Simulation summary

Calculations on Y2NiIr (space group Fm-3m, #225) with r2SCAN yield an energy above the convex hull of 39 meV atom⁻¹, a crystal binding energy relative to isolated atoms of 5.64 eV/atom, a DOS at the Fermi level of 0.53 per eV per atom, a band value of the electronic specific heat coefficient of 5.00 mJ/(mol K²), a crystallographic density D_x of 9.09 g/cc and a heat of formation with spin-orbit effects included of -0.619 eV/atom. Calculations on chalcophanite (ZnMn3O7·3H2O) with r²SCAN+U+rVV10 yield an isochoric molar heat capacity at 50 K of 28 J/(mol K), an isochoric molar heat capacity at 100 K of 94 J/(mol K), an isochoric molar heat capacity at 200 K of 220 J/(mol K), an isochoric molar heat capacity at 298 K of 298 J/(mol K), an isochoric molar heat capacity at 600 K of 392 J/(mol K) and an isochoric molar heat capacity at 1000 K of 432 J/(mol K). Calculations on SrPt3As (space group P4mm, #99) with r2SCAN yield an energy above the convex hull of 27 meV atom⁻¹, a crystal binding energy relative to isolated atoms of 5.12 eV/atom, a DOS at the Fermi level of 0.62 per eV per atom, a band value of the electronic specific heat coefficient of 7.25 mJ/(mol K²), a crystallographic density D_x of 12.83 g/cc and a heat of formation with spin-orbit effects included of -0.742 eV/atom. With PBEsol+DMFT, we obtain for Sc2RuPt (space group P4/mmm) (+2% biaxial strain in the (100) plane) a Sommerfeld coefficient γ of 1.892 mJ/(mol K²).